SrNiO2 (Cmcm) was studied in DFT (r2SCAN), where its unit-cell volume equals 220.8 Å³, its number of atoms in the cell equals 16 and its volume per atom equals 13.80 Å³.
PdPtCu5 (Cm) was studied in DFT (PBEsol), where its conventional cell volume (Z = 2) equals 175.6 Å³.